DFT results

crystal & space group & method & result \\
\hline
C10H24Br3HgN & P-1 & r2SCAN+rVV10 & unit cell volume (Z = 2) 789.4 Å³ \\
W2Hf2CaS6 & P4/mmm & DFT-PBEsol & unit cell volume (Z = 1) 208.8 Å³ \\
BiTaLu2O8 & C2 & DFT-PBEsol & unit cell volume (Z = 2) 291.2 Å³ \\
Zn3SeTe2 & P3m1 & DFT-PBEsol & unit cell volume (Z = 2) 313.1 Å³ \\
Bi3TaO7 & C2221 & r2SCAN+rVV10 & unit cell volume (44 atoms) 647.2 Å³ \\
CoMo & P4/mmm & DFT (LDA) & unit-cell volume (2 atoms) 24.44 Å³ \\
Zr2I5Br & Amm2 & r2SCAN+D3(BJ) & unit-cell volume 603.0 Å³; number of atoms in the cell 16; volume per atom 37.69 Å³ \\
Cd2CaCs2S4 & C2/m & PET-OMAD-S (machine-learned potential) & unit-cell volume 502.2 Å³; number of formula units Z 2 \\